## C10H10ClNO in P21
r2SCAN+rVV10 shifted to the HSE06 gap results
refractive index at long wavelengths: 1.85
electronic permittivity: 3.42
refractive index at 589 nm: 1.94
birefringence at long wavelengths: 0.397
birefringence at 589 nm: 0.462
Abbe number: 9.9

## monoclinic AgCrHfS4 in #8
r2SCAN shifted to the HSE06 gap results
refractive index at long wavelengths: 2.90
electronic permittivity: 8.42
refractive index at 589 nm: 3.49
birefringence at long wavelengths: 0.193
birefringence at 589 nm: 0.422
onset of direct absorption at 1 per μm: 1.93 eV

## monoclinic MnO5Se2 in #15
r2SCAN+U shifted to the HSE06 gap results
refractive index at long wavelengths: 1.94
electronic permittivity: 3.76
refractive index at 589 nm: 1.99
birefringence at long wavelengths: 0.233
birefringence at 589 nm: 0.266
Abbe number: 25

## triclinic C10H7BF2N2O2 in #2
r2SCAN+rVV10 shifted to the HSE06 gap results
refractive index at long wavelengths: 1.84
electronic permittivity: 3.39
refractive index at 589 nm: 1.96
birefringence at long wavelengths: 0.696
birefringence at 589 nm: 0.918
onset of direct absorption at 1 per μm: 3.22 eV

## LiHSO4 in P21/c
r2SCAN+rVV10 shifted to the HSE06 gap results
refractive index at long wavelengths: 1.53
electronic permittivity: 2.34
refractive index at 589 nm: 1.54
birefringence at long wavelengths: 0.053
birefringence at 589 nm: 0.054
Abbe number: 90

## monoclinic C6H12F6N2OSi in #4
r2SCAN+rVV10 shifted to the HSE06 gap results
refractive index at long wavelengths: 1.58
electronic permittivity: 2.48
refractive index at 589 nm: 1.60
birefringence at long wavelengths: 0.153
birefringence at 589 nm: 0.168
Abbe number: 36

## orthorhombic CuKS4Y2 in #63
r2SCAN shifted to the HSE06 gap results
refractive index at long wavelengths: 2.35
electronic permittivity: 5.52
refractive index at 589 nm: 2.50
birefringence at long wavelengths: 0.128
birefringence at 589 nm: 0.158
onset of direct absorption at 1 per μm: 2.33 eV

## monoclinic CaO10P2Zn2 in #15
r2SCAN shifted to the HSE06 gap results
refractive index at long wavelengths: 1.58
electronic permittivity: 2.50
refractive index at 589 nm: 1.60
birefringence at long wavelengths: 0.026
birefringence at 589 nm: 0.028
Abbe number: 47

## trigonal CdCl6Tc in #162
r2SCAN+rVV10 shifted to the HSE06 gap results
refractive index at long wavelengths: 1.98
electronic permittivity: 3.91
refractive index at 589 nm: 2.06
birefringence at long wavelengths: 0.107
birefringence at 589 nm: 0.122
Abbe number: 14

## triclinic B2Ca2MnO6 in #2
r2SCAN+U shifted to the HSE06 gap results
refractive index at long wavelengths: 1.77
electronic permittivity: 3.12
refractive index at 589 nm: 1.79
birefringence at long wavelengths: 0.060
birefringence at 589 nm: 0.062
Abbe number: 53

## tetragonal N4Na2NbP in #82
r2SCAN shifted to the HSE06 gap results
refractive index at long wavelengths: 2.19
electronic permittivity: 4.78
refractive index at 589 nm: 2.27
birefringence at long wavelengths: 0.015
birefringence at 589 nm: 0.014
Abbe number: 18

## Mg9Si5 in P63/m
r2SCAN shifted to the HSE06 gap results
refractive index at long wavelengths: 4.81
electronic permittivity: 23.1
refractive index at 589 nm: 5.32
birefringence at long wavelengths: 0.073
birefringence at 589 nm: 1.253
onset of direct absorption at 1 per μm: 1.12 eV